Computed values

Compound, Space group, Case, Theory, Remark, Surface energy γ [J/m^2], observed
Zr3TiO8, I-42m, (105) surface, r²SCAN, -, 1.44, -
BiSr2I (11-20), "R-3m, #166", 4.9 Å film, r²SCAN, -, 0.48, -
Ca3RhCu, Pmmn, "(001) surface, 6.5 Å film", GGA-PBEsol, -, 0.60, -
GeTe2 (germanium ditelluride), "C2/c, #15", "(100) surface, outermost layer Te, subsurface Ge", r2SCAN+rVV10, -, 0.18, -
HgNd2O4 (001), "C2/m, #12", "outermost layer O, subsurface Hg", r²SCAN, -, 0.59, -
CdAlSbTe, R3m, (01-18) surface, r2SCAN+rVV10, -, 0.55, -
Ta3HfMg2N6 (10-10), "P63/mcm, #193", -, r²SCAN, -, 2.68, -
Ni5B3 (114), "I4/mcm, #140", no spin, r²SCAN, -, 2.31, -
Ca2SnO4, Pbam, (011) surface, r²SCAN, -, 1.38, -
ZnGaAlS4, I-4, (100) surface, r²SCAN, -, 0.69, -
SnZr3O8 (010), "P2, #3", -, r²SCAN, -, 1.39, -
Pd6B (101), "C2/c, #15", -, r2SCAN+rVV10, -, 1.96, -
hexagonal close-packed aluminum (0001), -, "outermost layer Al, subsurface Al", r²SCAN, -, 0.84, "Al (fcc, Fm-3m): mean surface energy 1.169 J/m² (polycrystal, ultrasonic measurement)"
Al3Fe4Si (001), "P4/mmm, #123", -, r²SCAN, -, 2.34, -
Sn5In4 (010), "C2/m, #12", 9.6 Å film, HSE, doubtful: it includes the strain energy of another functional's geometry, 0.40, -
RhYGe (110), "Pnma, #62", 9.1 Å film, GGA-PBEsol, "doubtful: the cells may differ in a second way, such as a distortion that only some of them made, so their differences needn't come from the stated change", 1.89, -
C12N2Br2F8 (21-1), "P21/c, #14", -, r2SCAN+D4, -, 0.09, -
rutile NbO2, P42/mnm, "(100) surface, ending in O over Nb", r²SCAN, -, 1.18, -
Cu5Ge, Cmmm, "(100) surface, 3.6 Å film", GGA-PBEsol, -, 1.58, -
InAg2Y (110), "Fm-3m, #225", 9.7 Å film, HSE, doubtful: it includes the strain energy of another functional's geometry, 1.11, -
ScPtNiGa, P-6m2, "(11-20) surface, 4.1 Å film", BEEF-vdW, doubtful: it includes the strain energy of another functional's geometry, 1.36, -
ThNd2Si4 (100), "Immm, #71", -, r²SCAN, -, 0.95, -
ZnNi3Ti2 (10-11), "P63/mmc, #194", -, r²SCAN, -, 2.10, -
V3InN, Pm-3m, (100) surface, r²SCAN, -, 1.67, -